Compound & Symmetry & System & Theory & Result & measured \\
\hline
BaS3Ti & Cmc21 & - & r2SCAN+rVV10 & mass density 4.09 g/cm^3; signed distance to the hull of all other phases (positive above) -26 meV atom⁻¹; cohesive energy E_c 5.25 eV atom⁻¹ & - \\
As4CaPa2 & Cc & spin-unpolarized & DFT (r2SCAN) & mass density 8.26 g/cm^3; cohesive energy E_c 4.98 eV atom⁻¹ & - \\
K2Pd3Se4 & Fmmm & - & DFT (r2SCAN) & mass density 5.07 g/cm^3; signed distance to the hull of all other phases (positive above) -43 meV atom⁻¹; cohesive energy E_c 3.49 eV atom⁻¹ & - \\
As2EuMn2 & P-3m1 & - & DFT (r2SCAN) & mass density 6.16 g/cm^3; cohesive energy E_c 3.82 eV atom⁻¹; DOS at the Fermi level 0.16 per eV per atom & - \\
BaGd2O5Pd & P4/mbm & - & DFT (PBE) & mass density 8.09 g/cm^3; signed distance to the hull of all other phases (positive above) 0 meV atom⁻¹; cohesive energy E_c 5.81 eV atom⁻¹ & - \\
HgIn2PbSe4 & I422 & - & HSEsol & mass density 7.50 g/cm^3 & - \\
KCuZrSe3 & Cmcm & - & r2SCAN+rVV10 & mass density 5.03 g/cm^3; signed distance to the hull of all other phases (positive above) -56 meV atom⁻¹; cohesive energy E_c 4.51 eV atom⁻¹ & - \\
ClO4PbRe & Cm & - & r2SCAN+rVV10 & mass density 6.67 g/cm^3; signed distance to the hull of all other phases (positive above) 44 meV atom⁻¹; cohesive energy E_c 5.06 eV atom⁻¹ & - \\
Cl6ReV & Pnnm & - & PBE+U & mass density 2.91 g/cm^3 & - \\
AgAlHg2Se4 & I-42m & - & r2SCAN+rVV10 & mass density 6.66 g/cm^3; signed distance to the hull of all other phases (positive above) 17 meV atom⁻¹; cohesive energy E_c 2.87 eV atom⁻¹ & - \\
ScAg2In & Fm-3m & - & r2SCAN+rVV10 & mass density 8.27 g/cm^3; signed distance to the hull of all other phases (positive above) -36 meV atom⁻¹; cohesive energy E_c 3.65 eV atom⁻¹; DOS at the Fermi level 0.37 per eV per atom & - \\
LiLuSe4Sn2 & Cmmm & - & r2SCAN+rVV10 & mass density 6.13 g/cm^3; cohesive energy E_c 4.13 eV atom⁻¹; DOS at the Fermi level 0.003 per eV per atom & - \\
H3O3Tb & P63/m & - & DFT (r2SCAN) & mass density 3.94 g/cm^3 & H3O3Tb (hexagonal, P63/m): density 5660 kg/m³ \\
MoNa2O4 & Fddd & - & DFT (r2SCAN) & mass density 3.27 g/cm^3; signed distance to the hull of all other phases (positive above) 37 meV atom⁻¹; cohesive energy E_c 4.94 eV atom⁻¹ & MoNa2O4 (Fd-3m): density 3.5 g/cm³ \\
Cl12Ga2Mn5 & Pm & - & r2SCAN+U+rVV10 & mass density 2.96 g/cm^3 & - \\
LaRu2Ge2 & I4/mmm & - & DFT (r2SCAN) & mass density 8.58 g/cm^3; signed distance to the hull of all other phases (positive above) -129 meV atom⁻¹; cohesive energy E_c 5.59 eV atom⁻¹; DOS at the Fermi level 0.38 per eV per atom & - \\
Br9Cl3Li4Zr2 & P1 & - & DFT (r2SCAN) & mass density 3.50 g/cm^3; signed distance to the hull of all other phases (positive above) 7 meV atom⁻¹; cohesive energy E_c 3.65 eV atom⁻¹ & - \\
H2KO4V & Fdd2 & - & DFT (r2SCAN) & mass density 2.41 g/cm^3; signed distance to the hull of all other phases (positive above) 18 meV atom⁻¹; cohesive energy E_c 4.66 eV atom⁻¹ & - \\
CuFeO2 & Pna21 & - & DFT (r2SCAN) & mass density 5.44 g/cm^3; signed distance to the hull of all other phases (positive above) 99 meV atom⁻¹; cohesive energy E_c 4.71 eV atom⁻¹ & CuFeO2 (delafossite, R-3m): density 5.41 g/cm³ (natural mineral) \\
AuKTe & Ibam & - & DFT (r2SCAN) & mass density 5.73 g/cm^3; signed distance to the hull of all other phases (positive above) 34 meV atom⁻¹; cohesive energy E_c 2.92 eV atom⁻¹ & - \\
chalcopyrite AgAlS2 & I-42d & - & r2SCAN+rVV10 & mass density 3.94 g/cm^3; signed distance to the hull of all other phases (positive above) -67 meV atom⁻¹; cohesive energy E_c 4.17 eV atom⁻¹ & density 3.94 g/cm³ (chalcopyrite) \\
C2/c FeO3Si clinopyroxene & - & - & r2SCAN+U & mass density 4.06 g/cm^3 & FeO3Si (ferrosilite (orthorhombic pyroxene), Pbca): density 4.002 g/cm³ (single crystal, 298 K) \\
β-I2Pt & - & - & r2SCAN+D4 & mass density 7.48 g/cm^3 & density 7.65 g/cm³ \\
CuFe3O6 & R-3 & - & DFT (r2SCAN) & mass density 5.54 g/cm^3; signed distance to the hull of all other phases (positive above) 15 meV atom⁻¹; cohesive energy E_c 4.90 eV atom⁻¹ & - \\
Al2BaSi2 & I4/mmm & - & DFT (r2SCAN) & mass density 3.68 g/cm^3; cohesive energy E_c 3.95 eV atom⁻¹; DOS at the Fermi level 0.294 per eV per atom & - \\
Rb2BaNi2O5 & Cmcm & - & r2SCAN+U & mass density 4.65 g/cm^3 & - \\
Ta3Os3Be2Si & P-62m & - & DFT (r2SCAN) & mass density 15.89 g/cm^3; signed distance to the hull of all other phases (positive above) 9 meV atom⁻¹; cohesive energy E_c 7.30 eV atom⁻¹; DOS at the Fermi level 0.46 per eV per atom & - \\
BeO4SiZn & I212121 & - & DFT (r2SCAN) & mass density 4.14 g/cm^3; signed distance to the hull of all other phases (positive above) 69 meV atom⁻¹; cohesive energy E_c 5.61 eV atom⁻¹ & - \\
Cr3OsO6(OH)2 & C2/m & - & DFT (r2SCAN) & mass density 6.37 g/cm^3; signed distance to the hull of all other phases (positive above) 14 meV atom⁻¹; cohesive energy E_c 5.09 eV atom⁻¹ & - \\
LiMn2S4 & Fd-3m & - & DFT (r2SCAN) & mass density 3.26 g/cm^3; signed distance to the hull of all other phases (positive above) 13 meV atom⁻¹; cohesive energy E_c 3.81 eV atom⁻¹; DOS at the Fermi level 0.43 per eV per atom & - \\
Bi3F2HO4 & P1 & spin-unpolarized & DFT (r2SCAN) & mass density 7.25 g/cm^3; cohesive energy E_c 3.82 eV atom⁻¹ & - \\
B3HY2 & R-3m & - & DFT (r2SCAN) & mass density 4.91 g/cm^3; signed distance to the hull of all other phases (positive above) 50 meV atom⁻¹; cohesive energy E_c 5.48 eV atom⁻¹; DOS at the Fermi level 0.30 per eV per atom & - \\